crystal  symmetry  system  method  calculated band gap by G0W0 [eV]
ZnSb4N6H18S7  No. 2  atoms: as cut  G0W0@r²SCAN  2.92